| crystal | space group | method | result |
|---|---|---|---|
| Cu₂Ta₃NbO₁₁ | Cc | r2SCAN | magnetic moment 0.00 μB per atom |
| GeRuSe | Pmn2₁ | r2SCAN | mean Bader charge (Ge) 0.35 e; mean Bader charge (Ru) 0.00 e; mean Bader charge (Se) -0.35 e |
| MgFeRh₂ | P4/mmm | r²SCAN + spin-orbit coupling | magnetic anisotropy constant -1.20 MJ/m³; magnetic anisotropy energy -0.41 meV per magnetic atom; spin magnetisation 0.92 T |
| Fe₄O₃F₅ | Pc | r²SCAN+U | Neel temperature 337 K; mean field temperature 684 K; Curie Weiss temperature -697 K; magnon bandwidth 87 meV; fastest magnon speed 22 km/s; slowest magnon speed 9.2 km/s |
| LaNiO3 | Imma | r²SCAN+U | formation energy -2.48 eV per atom |
| Sr₂Hg₂PAs | P6̄m2 | HSE12+SOC | density of states within about 0.2 eV of the Fermi level 0.359 states/eV per atom |
| La₆Sb₂BiAs₃ | C2 | PBEsol | formation energy -1.34 eV per atom |
| Sr9Bi3N2 | P-3m1 | r²SCAN+rVV10 | permittivity at 633 nm (ε1) 5.8; permittivity at 633 nm (ε2) 1.5 |